Simulation summary

BaSn₂S₃ (P2₁/m, No. 11)
functional: r2SCAN+rVV10
elastic stiffness C11: 70.8 GPa
elastic stiffness C12: 20.2 GPa
elastic stiffness C13: 19.9 GPa
elastic stiffness C22: 54.5 GPa
elastic stiffness C23: 27.8 GPa
elastic stiffness C33: 55.3 GPa

Zr₂Pd₂GaSb (I4̄2d, No. 122)
functional: r2SCAN meta-GGA
elastic stiffness C11: 192 GPa
elastic stiffness C12: 101 GPa
elastic stiffness C13: 99.9 GPa
elastic stiffness C33: 189 GPa
elastic stiffness C44: 68.5 GPa
elastic stiffness C66: 68.5 GPa

BaIrSn (C2/m)
functional: r2SCAN meta-GGA
elastic stiffness C44: 22.5 GPa
elastic stiffness C55: 18.4 GPa
elastic stiffness C66: 40.3 GPa
elastic stiffness C15: 8.4 GPa
elastic stiffness C25: 15.4 GPa
elastic stiffness C35: -7.1 GPa

Ti₂CuIn (I4/mmm, No. 139)
functional: r2SCAN meta-GGA
elastic stiffness C11: 189 GPa
elastic stiffness C12: 62.9 GPa
elastic stiffness C13: 105 GPa
elastic stiffness C33: 136 GPa
elastic stiffness C44: 101 GPa
elastic stiffness C66: 61.7 GPa

Mn₃SiS₂F₆ (C2, No. 5)
functional: r2SCAN+U
elastic stiffness C46: 3.5 GPa

BaCuScTeSe2 (Cmcm)
functional: r2SCAN+rVV10
remark: elastically unstable
elastic stiffness C11: 112 GPa
elastic stiffness C12: 35.6 GPa
elastic stiffness C13: 17.5 GPa
elastic stiffness C22: 68.7 GPa
elastic stiffness C23: 22.5 GPa
elastic stiffness C33: 97.1 GPa

Ba7Rh2Ag2 (P-1)
functional: r2SCAN meta-GGA
elastic stiffness C45: 1.3 GPa
elastic stiffness C46: 0.8 GPa
elastic stiffness C56: 1.8 GPa

C₂H₄AgN₅O₅ (Cc, No. 9)
functional: r2SCAN+rVV10 and r2SCAN
elastic stiffness C44: 6.9 GPa
elastic stiffness C55: 11.3 GPa
elastic stiffness C66: 7.2 GPa
elastic stiffness C15: -6.1 GPa
elastic stiffness C25: -0.7 GPa
elastic stiffness C35: -0.6 GPa

CuGa2AsTe2 (I-4m2)
functional: r2SCAN+rVV10 and r2SCAN
elastic stiffness C11: 113 GPa
elastic stiffness C12: 27.2 GPa
elastic stiffness C13: 48.4 GPa
elastic stiffness C33: 92.8 GPa
elastic stiffness C44: 42.5 GPa
elastic stiffness C66: 22.0 GPa

Sr3PtIn3 (C2/m)
functional: r2SCAN meta-GGA
elastic stiffness C44: 27.6 GPa
elastic stiffness C55: 25.2 GPa
elastic stiffness C66: 13.0 GPa
elastic stiffness C15: -3.1 GPa
elastic stiffness C25: 6.8 GPa
elastic stiffness C35: -1.5 GPa

Ca₃Ti₂O₇ (Imm2, No. 44)
functional: r2SCAN meta-GGA
elastic stiffness C44: 86.4 GPa
elastic stiffness C55: 68.8 GPa
elastic stiffness C66: 89.4 GPa

PdAu₂F₈ (P2₁/c, No. 14)
functional: r2SCAN meta-GGA
elastic stiffness C46: -2.5 GPa

MgNi₂RhC (P4/mmm, No. 123)
functional: r2SCAN meta-GGA
elastic stiffness C11: 313 GPa
elastic stiffness C12: 130 GPa
elastic stiffness C13: 117 GPa
elastic stiffness C33: 395 GPa
elastic stiffness C44: 61.2 GPa
elastic stiffness C66: 58.2 GPa

HgAsP (R3m, No. 160)
functional: r2SCAN+rVV10 and r2SCAN
elastic stiffness C11: 100 GPa
elastic stiffness C12: 22.9 GPa
elastic stiffness C13: 11.3 GPa
elastic stiffness C33: 28.7 GPa
elastic stiffness C44: 4.8 GPa
elastic stiffness C14: 1.1 GPa

Sr₃LaCu₂O₈ (Amm2, No. 38)
functional: r2SCAN meta-GGA
elastic stiffness C44: 67.0 GPa
elastic stiffness C55: 66.9 GPa
elastic stiffness C66: 82.7 GPa

Sn₂Sb₂Te₅ (P3̄m1, No. 164)
functional: r2SCAN+rVV10
elastic stiffness C11: 69.8 GPa
elastic stiffness C12: 24.9 GPa
elastic stiffness C13: 20.0 GPa
elastic stiffness C33: 33.8 GPa
elastic stiffness C44: 21.4 GPa
elastic stiffness C14: -11.0 GPa